1. rock-salt CdS in Fm-3m, +4.5% uniaxial strain along [001]: PBEsol+D3(BJ) lowest optical phonon at the zone centre (negative if imaginary) 44.50 cm⁻¹
2. rhombohedral intermetallic Mg2Co3Ga in R-3m, no. 166, +2% biaxial strain in the (0001) plane, other dimensions held: SevenNet-l3i5 (machine-learned potential) (remark: without LO-TO splitting) highest zone-center phonon frequency 301 cm⁻¹